* LaCuSb2 (P4/nmm): r2SCAN unit cell volume 201.6 Å³, number of formula units Z 2
* orthorhombic YZn3Al2 (Cmmm, No. 65): PBEsol unit cell volume (Z = 2) 205.8 Å³
* monoclinic ordered NiGe0.5Si0.5 (P21, No. 4): PBEsol unit cell volume (8 atoms) 95.40 Å³
* tetragonal BaSrZr2O6 (P4/mmm, No. 123): PBEsol unit cell volume 144.2 Å³, number of atoms in the cell 10
* Hf3P2S3 (P-62m): r2SCAN unit cell volume (8 atoms) 155.6 Å³
* cubic perovskite PbZrO3: PBE unit cell volume 73.42 Å³, number of formula units Z 1
* cubic LaRu4P12 (Im-3, No. 204): LDA unit cell volume (Z = 2) 510.1 Å³, volume per atom 15.00 Å³
* Dy4GaSbS9 (Aea2): PBEsol unit cell volume 2524 Å³, number of formula units Z 8
* cubic CuRh2Te4 (Fd-3m, No. 227): LDA unit cell volume 1289 Å³, number of atoms in the cell 56, volume per atom 23.02 Å³
* quartz-type GaPO4: PET-OMat-S (machine-learned potential) unit cell volume 244.9 Å³, number of atoms in the cell 18
* Sn2TeS6 (P-31m): PBEsol+D3(BJ) unit cell volume (Z = 1) 195.4 Å³, volume per atom 21.71 Å³
* Sn4SeTe3 (P4/mmm): PBEsol unit cell volume 239.2 Å³, number of formula units Z 1